Computed values

Q: What does DFT-r2SCAN give for AuInLaZn2 in I-4m2, No. 119?
A: The unscreened plasma frequency is 5.07 eV, the root-mean-square Fermi velocity is 5.49 ×10⁵ m/s, the electrical resistivity times electron MFP is 11.8 ×10⁻¹⁶ Ω m², the lowest free-carrier plasma energy is 4.68 eV, the largest principal value of ωp is 5.25 eV and the product of resistivity and electron mean free path along the most favourable axis is 11.0 ×10⁻¹⁶ Ω m².

Task: estimate the DFT-r2SCAN result for LaMg6Ni6 in Immm.
Answer: unscreened plasma frequency 3.11 eV, root-mean-square Fermi velocity 3.64 ×10⁵ m/s, electrical resistivity times electron MFP 19.9 ×10⁻¹⁶ Ω m², lowest free-carrier plasma energy 2.61 eV, largest principal value of ωp 3.79 eV and product of resistivity and electron mean free path along the most favourable axis 14.5 ×10⁻¹⁶ Ω m²

Task: estimate the DFT-r2SCAN result for AgCa3Pd2 in P4/mmm, No. 123.
Answer: unscreened plasma frequency 5.11 eV, root-mean-square Fermi velocity 8.86 ×10⁵ m/s, electrical resistivity times electron MFP 17.6 ×10⁻¹⁶ Ω m², lowest free-carrier plasma energy 4.83 eV, largest principal value of ωp 5.25 eV and product of resistivity and electron mean free path along the most favourable axis 16.3 ×10⁻¹⁶ Ω m²

Q: What does DFT-r2SCAN give for CuSc5Zn4 in P4/mmm, No. 123?
A: The unscreened plasma frequency is 4.25 eV, the root-mean-square Fermi velocity is 4.22 ×10⁵ m/s, the electrical resistivity times electron MFP is 12.1 ×10⁻¹⁶ Ω m², the lowest free-carrier plasma energy is 3.81 eV, the largest principal value of ωp is 4.46 eV and the product of resistivity and electron mean free path along the most favourable axis is 11.2 ×10⁻¹⁶ Ω m².

Task: estimate the DFT-r2SCAN result for Co6Fe6P7Y2 in P-6, No. 174.
Answer: unscreened plasma frequency 1.28 eV, root-mean-square Fermi velocity 1.43 ×10⁵ m/s, electrical resistivity times electron MFP 47.7 ×10⁻¹⁶ Ω m², lowest free-carrier plasma energy 0.74 eV, largest principal value of ωp 1.96 eV and product of resistivity and electron mean free path along the most favourable axis 21.8 ×10⁻¹⁶ Ω m²

Task: estimate the r2SCAN+rVV10 result for Hg2NbCl5 in I4mm.
Answer: unscreened plasma frequency 2.36 eV, root-mean-square Fermi velocity 4.89 ×10⁵ m/s, electrical resistivity times electron MFP 64.5 ×10⁻¹⁶ Ω m², lowest free-carrier plasma energy 1.07 eV, largest principal value of ωp 3.79 eV and product of resistivity and electron mean free path along the most favourable axis 39.4 ×10⁻¹⁶ Ω m²

Task: estimate the DFT-r2SCAN result for C7NbSc12 in R-3, No. 148.
Answer: unscreened plasma frequency 1.61 eV, root-mean-square Fermi velocity 1.78 ×10⁵ m/s, electrical resistivity times electron MFP 37.8 ×10⁻¹⁶ Ω m², lowest free-carrier plasma energy 1.53 eV, largest principal value of ωp 1.65 eV and product of resistivity and electron mean free path along the most favourable axis 36.6 ×10⁻¹⁶ Ω m²

Q: What does DFT-r2SCAN give for monoclinic rhenium(IV) oxide?
A: The unscreened plasma frequency is 0.44 eV, the root-mean-square Fermi velocity is 1.08 ×10⁵ m/s, the electrical resistivity times electron MFP is 292 ×10⁻¹⁶ Ω m², the lowest free-carrier plasma energy is 0.40 eV, the largest principal value of ωp is 0.48 eV and the product of resistivity and electron mean free path along the most favourable axis is 250 ×10⁻¹⁶ Ω m².

Q: What does DFT-r2SCAN give for MgRh3In2 in P-3m1?
A: The unscreened plasma frequency is 4.30 eV, the root-mean-square Fermi velocity is 6.64 ×10⁵ m/s, the electrical resistivity times electron MFP is 21.7 ×10⁻¹⁶ Ω m², the lowest free-carrier plasma energy is 3.26 eV, the largest principal value of ωp is 4.73 eV and the product of resistivity and electron mean free path along the most favourable axis is 18.8 ×10⁻¹⁶ Ω m².

Task: estimate the DFT-r2SCAN result for HfPd4Ti in C2/m, No. 12.
Answer: unscreened plasma frequency 4.38 eV, root-mean-square Fermi velocity 4.91 ×10⁵ m/s, electrical resistivity times electron MFP 13.7 ×10⁻¹⁶ Ω m², lowest free-carrier plasma energy 3.78 eV, largest principal value of ωp 4.90 eV and product of resistivity and electron mean free path along the most favourable axis 10.5 ×10⁻¹⁶ Ω m²

Q: What does DFT-r2SCAN give for BiPd9Zn2 in P4/mmm, No. 123?
A: The unscreened plasma frequency is 3.65 eV, the root-mean-square Fermi velocity is 3.10 ×10⁵ m/s, the electrical resistivity times electron MFP is 14.4 ×10⁻¹⁶ Ω m², the lowest free-carrier plasma energy is 3.46 eV, the largest principal value of ωp is 3.74 eV and the product of resistivity and electron mean free path along the most favourable axis is 14.0 ×10⁻¹⁶ Ω m².

Task: estimate the DFT-r2SCAN result for Ge2Pt7Ti in I4/mmm, No. 139.
Answer: unscreened plasma frequency 3.76 eV, root-mean-square Fermi velocity 5.15 ×10⁵ m/s, electrical resistivity times electron MFP 19.1 ×10⁻¹⁶ Ω m², lowest free-carrier plasma energy 3.05 eV, largest principal value of ωp 4.07 eV and product of resistivity and electron mean free path along the most favourable axis 16.7 ×10⁻¹⁶ Ω m²

Task: estimate the DFT-r2SCAN result for Au2Mn in Cmcm, No. 63.
Answer: unscreened plasma frequency 4.55 eV, root-mean-square Fermi velocity 6.60 ×10⁵ m/s, electrical resistivity times electron MFP 16.8 ×10⁻¹⁶ Ω m², lowest free-carrier plasma energy 4.01 eV, largest principal value of ωp 5.00 eV and product of resistivity and electron mean free path along the most favourable axis 14.3 ×10⁻¹⁶ Ω m²

Q: What does DFT-r2SCAN give for Ga2InMg2 in P4/mbm, No. 127?
A: The unscreened plasma frequency is 7.77 eV, the root-mean-square Fermi velocity is 11.5 ×10⁵ m/s, the electrical resistivity times electron MFP is 9.76 ×10⁻¹⁶ Ω m², the lowest free-carrier plasma energy is 7.08 eV, the largest principal value of ωp is 8.99 eV and the product of resistivity and electron mean free path along the most favourable axis is 7.92 ×10⁻¹⁶ Ω m².

Q: What does DFT-r2SCAN give for AlPd5Pt6 in Immm, No. 71?
A: The unscreened plasma frequency is 4.50 eV, the root-mean-square Fermi velocity is 3.07 ×10⁵ m/s, the electrical resistivity times electron MFP is 9.03 ×10⁻¹⁶ Ω m², the lowest free-carrier plasma energy is 4.16 eV, the largest principal value of ωp is 4.89 eV and the product of resistivity and electron mean free path along the most favourable axis is 7.87 ×10⁻¹⁶ Ω m².

Task: estimate the DFT-r2SCAN result for Ge5Ir3Pr2 in Ibam, No. 72.
Answer: unscreened plasma frequency 2.47 eV, root-mean-square Fermi velocity 3.67 ×10⁵ m/s, electrical resistivity times electron MFP 32.8 ×10⁻¹⁶ Ω m², lowest free-carrier plasma energy 2.31 eV, largest principal value of ωp 2.61 eV and product of resistivity and electron mean free path along the most favourable axis 30.6 ×10⁻¹⁶ Ω m²

Q: What does DFT-r2SCAN give for FeV3 in Fm-3m, No. 225?
A: The unscreened plasma frequency is 4.93 eV, the root-mean-square Fermi velocity is 4.20 ×10⁵ m/s, the electrical resistivity times electron MFP is 9.43 ×10⁻¹⁶ Ω m² and the transport spin polarization is -49 %.

Q: What does DFT-r2SCAN give for Co5RhZr6 in Cmmm, No. 65?
A: The unscreened plasma frequency is 3.91 eV, the root-mean-square Fermi velocity is 4.17 ×10⁵ m/s, the electrical resistivity times electron MFP is 14.4 ×10⁻¹⁶ Ω m², the lowest free-carrier plasma energy is 3.78 eV, the largest principal value of ωp is 4.03 eV and the product of resistivity and electron mean free path along the most favourable axis is 13.5 ×10⁻¹⁶ Ω m².

Q: What does DFT-r2SCAN give for LaPt2Sn in P6_3/mmc, No. 194?
A: The unscreened plasma frequency is 5.26 eV, the root-mean-square Fermi velocity is 6.92 ×10⁵ m/s, the electrical resistivity times electron MFP is 13.0 ×10⁻¹⁶ Ω m², the lowest free-carrier plasma energy is 4.37 eV, the largest principal value of ωp is 5.64 eV and the product of resistivity and electron mean free path along the most favourable axis is 11.6 ×10⁻¹⁶ Ω m².

Task: estimate the DFT-r2SCAN result for antiperovskite AgFe3N.
Answer: unscreened plasma frequency 3.16 eV, root-mean-square Fermi velocity 2.94 ×10⁵ m/s, electrical resistivity times electron MFP 16.9 ×10⁻¹⁶ Ω m² and transport spin polarization -2 %

Task: estimate the DFT-r2SCAN result for Mg2Sc4Y in Cmmm, No. 65.
Answer: unscreened plasma frequency 2.16 eV, root-mean-square Fermi velocity 2.38 ×10⁵ m/s, electrical resistivity times electron MFP 26.6 ×10⁻¹⁶ Ω m², lowest free-carrier plasma energy 1.36 eV, largest principal value of ωp 2.70 eV and product of resistivity and electron mean free path along the most favourable axis 17.8 ×10⁻¹⁶ Ω m²

Task: estimate the DFT-r2SCAN result for CoMn6Ni in P4/mmm, No. 123.
Answer: unscreened plasma frequency 3.21 eV, root-mean-square Fermi velocity 3.77 ×10⁵ m/s, electrical resistivity times electron MFP 19.9 ×10⁻¹⁶ Ω m², lowest free-carrier plasma energy 2.79 eV, largest principal value of ωp 3.40 eV and product of resistivity and electron mean free path along the most favourable axis 17.7 ×10⁻¹⁶ Ω m²

Q: What does DFT-r2SCAN give for CaLa5Mg6 in Cmmm, No. 65?
A: The unscreened plasma frequency is 2.24 eV, the root-mean-square Fermi velocity is 2.47 ×10⁵ m/s, the electrical resistivity times electron MFP is 26.5 ×10⁻¹⁶ Ω m², the lowest free-carrier plasma energy is 2.09 eV, the largest principal value of ωp is 2.31 eV and the product of resistivity and electron mean free path along the most favourable axis is 23.3 ×10⁻¹⁶ Ω m².

Q: What does r2SCAN+rVV10 give for Ag2Sn2Te3 in P2_1/c, No. 14?
A: The unscreened plasma frequency is 0.97 eV, the root-mean-square Fermi velocity is 4.59 ×10⁵ m/s, the electrical resistivity times electron MFP is 247 ×10⁻¹⁶ Ω m², the lowest free-carrier plasma energy is 0.81 eV, the largest principal value of ωp is 1.10 eV and the product of resistivity and electron mean free path along the most favourable axis is 201 ×10⁻¹⁶ Ω m².